Simulation summary

- AlNi₄PPd (001) surface (space group P4/mmm, tetragonal), PdAl termination above 2 Ni: r2SCAN workfunction 4.73 eV
- amorphous In92Hf8 oxide: r²SCAN+rVV10 (remark: a learned potential made the glass) mass density 7.16 g/cc
- AlPd₅Sc₂ (space group Pbam, orthorhombic): r2SCAN average Sc Bader charge 1.66 e, average Pd Bader charge -0.99 e, average Al Bader charge 1.64 e
- CuPd₃ (space group Pm-3m, cubic): rev-vdW-DF2 lowest q = 0 optical phonon frequency ν_opt (minus sign if imaginary) 148.5 cm⁻¹
- (111)-oriented TiSi contact on (001)-oriented silicon, with antimony substituted for silicon at the interface, 1.12×10¹⁴ cm⁻²: HSE06 (remark: an idealized interface; the same calculation in r2SCAN failed its lab check) electron Schottky barrier height 0.38 eV, Schottky barrier height to p-type material, φBp 0.77 eV
- C₁₀H₆CaN₄O₄ (space group I4₁/amd, tetragonal): r²SCAN+rVV10 single-crystal elastic constant C11 78.0 GPa, single-crystal elastic constant C12 20.4 GPa, single-crystal elastic constant C13 8.6 GPa, single-crystal elastic constant C33 52.4 GPa, single-crystal elastic constant C44 6.2 GPa, single-crystal elastic constant C66 2.2 GPa
- Chevrel phase ErMo₆S₈ (11-20) surface: r2SCAN workfunction 5.23 eV
- CaCl₉K₃Mn₂ (space group P-3m1, trigonal): HSE06 calculated Eg (direct) 5.74 eV
- lakargiite (CaO₃Zr): HSE06 optical dielectric constant 4.01, real part of the refractive index 2.00, birefringence 0.017, electronic zero-frequency reflectivity R(0) 0.111, electronic polarisability 7.71 Å³ per formula unit; vs measured: refractive index 2.06 (orthorhombic perovskite, at 589 nm, greatest principal value)
- SrBiGaO5 (space group C2/c), holes: HSE06 + spin-orbit coupling Seebeck coefficient (1e+18 cm⁻³ doping, 300 K) 682 μV/K, Seebeck coefficient (1e+19 cm⁻³ doping, 300 K) 484 μV/K, Seebeck coefficient (1e+20 cm⁻³ doping, 300 K) 286 μV/K, Seebeck coefficient (1e+21 cm⁻³ doping, 300 K) 98 μV/K
- CeRuCr (space group Imma): PBEsol (remark: not the ground state; doubtful) volume per atom 16.4 A^3/atom
- Nb₂Ti₅ (space group C2/c, monoclinic): r2SCAN volume-normalized absorption cross section of a small nanosphere in water (400–700 nm) 12 μm²/μm³, volume-normalized absorption cross section of a small nanosphere in water (700–1350 nm) 4.0 μm²/μm³
- Ge₁₆K₁₄Zn (space group Pmn2₁, orthorhombic): r2SCAN ΔE_hull 4 meV atom⁻¹, cohesive energy (E_coh) 2.70 eV per atom, ρ 2.94 g/cc
- Ca₃MoO₆ (space group R-3, rhombohedral), n-type conduction: r²SCAN + spin-orbit coupling Seebeck coefficient (1e+18 cm⁻³ doping, 600 K) -759 μV/K, Seebeck coefficient (1e+19 cm⁻³ doping, 600 K) -560 μV/K, Seebeck coefficient (1e+20 cm⁻³ doping, 600 K) -362 μV/K, Seebeck coefficient (1e+21 cm⁻³ doping, 600 K) -168 μV/K
- FO₄PZr (space group C2/c, monoclinic), Pm on the Zr site, optimal growth conditions for forming the defect: r²SCAN with HSE06 band edges (remark: further charges may be stable) formation energy ΔEf with the Fermi level at the center of the bandgap 1.39 eV
- MnN₂Sr (space group P2₁/c, monoclinic), evaluated at temperature T = 300 K: r2SCAN upper cut-off frequency enclosing 50% of the integrated spectral thermal conductivity κ(ω) 56 cm⁻¹, upper cut-off frequency enclosing 90% of the integrated spectral thermal conductivity κ(ω) 187 cm⁻¹
- KNdO₃Pd (space group C2/m, monoclinic), evaluated at temperature T = 300 K: r2SCAN phonon frequency below which 50% of the heat is carried for a grain size of 100 nm 70 cm⁻¹, phonon frequency below which 90% of the heat is carried for a grain size of 100 nm 312 cm⁻¹
- CuSe₂SnTeY (space group Cmcm, orthorhombic): r²SCAN+rVV10 formation enthalpy -0.97 eV per atom
- I41/a BaWO4(001) on Cmce Bi2TeO6(010): r²SCAN+rVV10 work of separation 0.934 J m-2, minimum atom–atom distance between film and substrate 2.42 Å, interface dipole Δ -1.30 eV
- CrF₄ (space group I4₁md, tetragonal): r²SCAN+U effective mass of holes in the a–b plane 8.0 mₑ, hole effective mass along the c axis 14 mₑ
- Cu3PS4 (space group Pmn21), Er on Cu's site, site 2a at 0 0.15 0: r²SCAN with HSE06 band edges full width at half maximum of the emission band at room temperature for hole capture at charge +1 0.32 eV
- GaTe(20-1) [C2/m] with a NiSi(011) [Pnma] overlayer: r²SCAN+rVV10 minimum atom–atom distance between film and substrate 2.62 Å, interface dipole Δ 0.71 eV
- In₂MgTe₄ (space group I-4, tetragonal), hole transport: r²SCAN + spin-orbit coupling peak τ-scaled power factor σS²/τ at room temperature 7.0 ×10¹⁰ W/(m K² s), peak τ-scaled power factor σS²/τ at 600 K 20 ×10¹⁰ W/(m K² s), peak τ-scaled power factor σS²/τ at 900 K 35 ×10¹⁰ W/(m K² s)
- FeAlF6 (space group P-31c), neutral Al-on-Fe antisite, 48-atom cell: HSE06 calculated maximum gap around the Fermi energy 5.568 eV, calculated HOMO-LUMO gap 5.568 eV, net spin magnetisation per cell 25 μ_B, largest on-site spin moment 4.302 μ_B
- Cd₃CoNi₂ (space group P4/mmm, tetragonal): r2SCAN ρ 9.770 g/cc, mean nearest-neighbour distance 2.662 Å, cell length a 3.099 Å, c-axis lattice parameter 9.090 Å, average first-shell bond length around the Cd site 2.747 Å
- CaIrRh (space group Imma, orthorhombic): r2SCAN number of electrons in occupied 4d states per Rh atom 8.5, band center ε_4d − EF of occupied Rh states -2.22 eV, number of electrons in occupied 5d states per Ir atom 8.1, band center ε_5d − EF of occupied Ir states -2.68 eV
- La2CoGe3 (space group P6/mmm): r2SCAN (remark: metallic, and in good metals electrons carry most of the heat) bulk modulus divided by modulus of rigidity 1.38, longitudinal sound velocity 4.86 km s⁻¹, transverse sound velocity 2.95 km s⁻¹, vm 3.26 km s⁻¹, T_Debye 344 K, minimal lattice thermal conductivity (k_min) 0.75 W/(m K)
- Sr2GeSe4 (space group Ama2): r²SCAN+rVV10 minimum Ge–Se interatomic distance 2.36 Å, minimum Sr–Se interatomic distance 2.98 Å
- C49-TiSi2 on Si(111), with segregated W: r2SCAN interfacial energy γ 1.18 J m-2
- Ag₂FeNpO₆ (space group C2/m, monoclinic): HSE06 calculated Eg (direct) 2.06 eV, calculated band gap with SOC 1.84 eV
- In₂Si₂Y (space group I4/mmm, tetragonal), using the Mg₂YSi₂ cell parameters: PBEsol c-axis resistivity scaling figure of merit (ρ0λ) 5.659 10⁻¹⁶ Ω m²
- C₁₀H₂₄CuN₄O₁₄ (space group P-1, triclinic): r²SCAN+rVV10 magnetic moment at the Cu site 0.71 μ_B